| Formula | Space group | Functional | Absorption of a small sphere in water (400 to 700 nm) [μm²/μm³] | Absorption of a small sphere in water (700 to 1350 nm) [μm²/μm³] |
|---|---|---|---|---|
| Ta4NiGe | P4/mcc | DFT-r2SCAN | 11 | 3.9 |